Computed values

r2SCAN+rVV10 predicts that Ba2GaAsTe5 (No. 62) has a stiffness coefficient c11 of 52.5 GPa, a stiffness coefficient c12 of 11.0 GPa, a stiffness coefficient c13 of 12.6 GPa, a stiffness coefficient c22 of 45.5 GPa, a stiffness coefficient c23 of 23.9 GPa and a stiffness coefficient c33 of 40.5 GPa.
r²SCAN predicts that MgPd8Te2 (No. 12) has a stiffness coefficient c44 of 52.3 GPa, a stiffness coefficient c55 of 20.2 GPa, a stiffness coefficient c66 of 38.6 GPa, a stiffness coefficient c15 of -1.7 GPa, a stiffness coefficient c25 of 2.0 GPa and a stiffness coefficient c35 of 14.9 GPa.
r²SCAN gives Y4B3C4 (No. 2) a stiffness coefficient c44 of 25.3 GPa, a stiffness coefficient c55 of 30.1 GPa, a stiffness coefficient c66 of 108 GPa, a stiffness coefficient c14 of -4.0 GPa, a stiffness coefficient c15 of 0.1 GPa and a stiffness coefficient c16 of 3.4 GPa.
r2SCAN+U gives CoPO4 (Cmcm) a stiffness coefficient c44 of 91.6 GPa, a stiffness coefficient c55 of 75.2 GPa and a stiffness coefficient c66 of 70.1 GPa.